First-principles data

Task: estimate the r2SCAN+rVV10 result for monoclinic K<sub>2</sub>ThS<sub>3</sub> (C2/m, no. 12).
Answer: average Bader volume per K atom 21.3 Å3, average Bader volume per Th atom 21.3 Å3 and average Bader volume per S atom 35.9 Å3

Task: estimate the r2SCAN+rVV10 result for Cs(NH3)2Te (C2/c).
Answer: average Bader volume per Cs atom 38.3 Å3, average Bader volume per N atom 18.9 Å3, average Bader volume per H atom 4.2 Å3 and average Bader volume per Te atom 45.4 Å3

Q: What does r2SCAN meta-GGA give for cubic ScAg<sub>2</sub>Zn (F-43m, no. 216)?
A: The average Bader volume per Sc atom is 11.4 Å3, the average Bader volume per Ag atom is 20.4 Å3 and the average Bader volume per Zn atom is 17.5 Å3.

Task: estimate the r2SCAN meta-GGA result for tetragonal Zr<sub>5</sub>BiAs<sub>2</sub> (I4/mcm, no. 140).
Answer: average Bader volume per Zr atom 17.7 Å3, average Bader volume per Bi atom 31.8 Å3 and average Bader volume per As atom 23.2 Å3

Q: What does r2SCAN meta-GGA give for tetragonal ordered CaSe<sub>0.5</sub>S<sub>0.5</sub> (P4/mmm, no. 123)?
A: The average Bader volume per Ca atom is 13.6 Å3, the average Bader volume per Se atom is 36.7 Å3 and the average Bader volume per S atom is 34.6 Å3.

Q: What does r2SCAN meta-GGA give for MgGa12Al7 (R-3)?
A: The average Bader volume per Mg atom is 5.5 Å3, the average Bader volume per Ga atom is 21.0 Å3 and the average Bader volume per Al atom is 14.8 Å3.

Task: estimate the r2SCAN meta-GGA result for tetragonal ThNi<sub>2</sub>Ge<sub>2</sub> (I4/mmm, no. 139).
Answer: average Bader volume per Th atom 21.6 Å3, average Bader volume per Ni atom 13.6 Å3 and average Bader volume per Ge atom 17.4 Å3

Q: What does r2SCAN meta-GGA give for monoclinic Sr<sub>2</sub>Au<sub>2</sub>In (C2/c, no. 15)?
A: The average Bader volume per Sr atom is 20.6 Å3, the average Bader volume per Au atom is 32.3 Å3 and the average Bader volume per In atom is 32.1 Å3.

Task: estimate the r2SCAN+U result for Li4Mn3O7 (P-1).
Answer: average Bader volume per Li atom 2.9 Å3, average Bader volume per Mn atom 7.4 Å3 and average Bader volume per O atom 12.9 Å3

Task: estimate the r2SCAN+U result for Cr7(PO4)6 (P-1).
Answer: average Bader volume per Cr atom 9.3 Å3, average Bader volume per P atom 2.7 Å3 and average Bader volume per O atom 13.3 Å3

Q: What does r2SCAN+rVV10 give for cubic NbSI (F-43m, no. 216)?
A: The average Bader volume per Nb atom is 14.2 Å3, the average Bader volume per S atom is 26.6 Å3 and the average Bader volume per I atom is 35.7 Å3.

Task: estimate the r2SCAN meta-GGA result for triclinic Zr<sub>23</sub>S<sub>32</sub> (P1, no. 1).
Answer: average Bader volume per Zr atom 13.5 Å3 and average Bader volume per S atom 25.2 Å3

Task: estimate the r2SCAN+rVV10 result for orthorhombic Na<sub>2</sub>AsTe<sub>2</sub> (P2<sub>1</sub>2<sub>1</sub>2<sub>1</sub>, no. 19).
Answer: average Bader volume per Na atom 10.5 Å3, average Bader volume per As atom 26.1 Å3 and average Bader volume per Te atom 49.8 Å3

Q: What does r2SCAN meta-GGA give for orthorhombic La<sub>6</sub>PtIn<sub>3</sub> (Pnnm, no. 58)?
A: The average Bader volume per La atom is 27.1 Å3, the average Bader volume per Pt atom is 32.9 Å3 and the average Bader volume per In atom is 41.1 Å3.

Q: What does r2SCAN+rVV10 give for triclinic BaSbS<sub>2</sub>F (P-1, no. 2)?
A: The average Bader volume per Ba atom is 24.0 Å3, the average Bader volume per Sb atom is 26.2 Å3, the average Bader volume per S atom is 30.4 Å3 and the average Bader volume per F atom is 14.2 Å3.

Q: What does r2SCAN+rVV10 give for K3Bi3PuS8 (R-3m)?
A: The average Bader volume per K atom is 21.5 Å3, the average Bader volume per Bi atom is 22.1 Å3, the average Bader volume per Pu atom is 18.9 Å3 and the average Bader volume per S atom is 32.9 Å3.